Calculated properties

C2ErW (Pnma, #62) / r2SCAN with spin–orbit coupling (remark: The undoped crystal's own electrons and holes change the coefficient by 10 μV/K or more up to 10²¹ per cm³ at 300 K, up to 10²¹ at 600 K and up to 10²¹ at 900 K, and the second set's often at heavier doping and lower temperature too. Those values, of which some even have their sign reversed, hang on the overlap, and on giving electrons and holes the same relaxation time. r2SCAN can close a real gap) / intrinsic carrier concentration at room temperature 2e+21 cm^-3 / intrinsic carrier concentration at 600 K 2.1e+21 cm^-3 / intrinsic carrier concentration at 900 K 2.3e+21 cm^-3
CaLa2N6Ta2 (I4/mmm, #139) / r2SCAN with spin–orbit coupling (remark: The undoped crystal's own electrons and holes change the coefficient by 10 μV/K or more up to 10¹⁸ per cm³ at 300 K, up to 10¹⁹ at 600 K and up to 10²⁰ at 900 K, and the second set's often at heavier doping and lower temperature too. Those values, of which some even have their sign reversed, hang on the gap, and on giving electrons and holes the same relaxation time. r2SCAN usually makes a gap too narrow. HSE06 gives these bands a gap of 0.78 eV) / intrinsic carrier concentration at room temperature 9.7e+16 cm^-3 / intrinsic carrier concentration at 600 K 3.8e+18 cm^-3 / intrinsic carrier concentration at 900 K 1.7e+19 cm^-3
AsBiCa3 (Pmmn, #59) / r2SCAN with spin–orbit coupling (remark: The undoped crystal's own electrons and holes change the coefficient by 10 μV/K or more up to 10¹⁹ per cm³ at 900 K, and the second set's often at heavier doping and lower temperature too. Those values, of which some even have their sign reversed, hang on the gap, and on giving electrons and holes the same relaxation time. r2SCAN usually makes a gap too narrow. HSE06 gives these bands a gap of 0.90 eV) / intrinsic carrier concentration at 600 K 6.4e+16 cm^-3 / intrinsic carrier concentration at 900 K 1.7e+18 cm^-3
BaCa2O5Pd (Immm, #71) / HSE06 with spin–orbit coupling / intrinsic carrier concentration at 900 K 9.1e+16 cm^-3
HfZr3S8 (R-3m) / HSE06 with spin–orbit coupling / intrinsic carrier concentration at 900 K 1e+16 cm^-3
InNNi3 (Pm-3m, #221) / HSE06 with spin–orbit coupling / intrinsic carrier concentration at room temperature 2e+21 cm^-3 / intrinsic carrier concentration at 600 K 2.1e+21 cm^-3 / intrinsic carrier concentration at 900 K 2.2e+21 cm^-3
Ba3C3N3Rh (P63/m, #176) / HSE06 with spin–orbit coupling / intrinsic carrier concentration at 600 K 1.5e+16 cm^-3 / intrinsic carrier concentration at 900 K 6.1e+17 cm^-3
As2AuLa2O (C2/m, #12) / r2SCAN with spin–orbit coupling (remark: The undoped crystal's own electrons and holes change the coefficient by 10 μV/K or more up to 10¹⁹ per cm³ at 300 K, up to 10²⁰ at 600 K and up to 10²⁰ at 900 K, and the second set's often at heavier doping and lower temperature too. Those values, of which some even have their sign reversed, hang on the gap, and on giving electrons and holes the same relaxation time. r2SCAN usually makes a gap too narrow. HSE06 gives these bands a gap of 0.27 eV) / intrinsic carrier concentration at room temperature 1.7e+18 cm^-3 / intrinsic carrier concentration at 600 K 1.7e+19 cm^-3 / intrinsic carrier concentration at 900 K 4.8e+19 cm^-3
Sr2Ca2Bi2S (I4/mmm) / r2SCAN with spin–orbit coupling (remark: The undoped crystal's own electrons and holes change the coefficient by 10 μV/K or more up to 10¹⁸ per cm³ at 900 K, and the second set's often at heavier doping and lower temperature too. Those values hang on the gap, and on giving electrons and holes the same relaxation time. r2SCAN usually makes a gap too narrow) / intrinsic carrier concentration at room temperature 1.4e+13 cm^-3 / intrinsic carrier concentration at 600 K 3e+16 cm^-3 / intrinsic carrier concentration at 900 K 5.9e+17 cm^-3
K3Ag3As2 (R-3m) / HSE06 with spin–orbit coupling / intrinsic carrier concentration at 900 K 4.3e+15 cm^-3
ordered CuGa0.5Al0.5S2 (I-42m, #121) / r2SCAN with spin–orbit coupling / intrinsic carrier concentration at 900 K 2.3e+16 cm^-3
AlSiTe (R-3m, #166) / HSE06 with spin–orbit coupling / intrinsic carrier concentration at 900 K 1.3e+16 cm^-3
BaCuP3Si2 (P21/m, #11) / r2SCAN with spin–orbit coupling (remark: The undoped crystal's own electrons and holes change the coefficient by 10 μV/K or more up to 10¹⁸ per cm³ at 900 K, and the second set's often at heavier doping and lower temperature too. Those values hang on the gap, and on giving electrons and holes the same relaxation time. r2SCAN usually makes a gap too narrow. HSE06 gives these bands a gap of 1.13 eV) / intrinsic carrier concentration at 600 K 2.3e+16 cm^-3 / intrinsic carrier concentration at 900 K 5.4e+17 cm^-3
BaIn2La2S7 (Pbam, #55) / r2SCAN with spin–orbit coupling / intrinsic carrier concentration at 900 K 1.1e+15 cm^-3
Hf2NiS4 (Cm, #8) / r2SCAN with spin–orbit coupling (remark: The undoped crystal's own electrons and holes change the coefficient by 10 μV/K or more up to 10¹⁸ per cm³ at 300 K, up to 10¹⁹ at 600 K and up to 10²⁰ at 900 K, and the second set's often at heavier doping and lower temperature too. Those values, of which some even have their sign reversed, hang on the gap, and on giving electrons and holes the same relaxation time. r2SCAN usually makes a gap too narrow. HSE06 gives these bands a gap of 0.88 eV) / intrinsic carrier concentration at room temperature 1.5e+17 cm^-3 / intrinsic carrier concentration at 600 K 6.9e+18 cm^-3 / intrinsic carrier concentration at 900 K 3.6e+19 cm^-3
Ga2O6Sr3 (I4/mmm, #139) / r2SCAN with spin–orbit coupling / intrinsic carrier concentration at 900 K 1.3e+15 cm^-3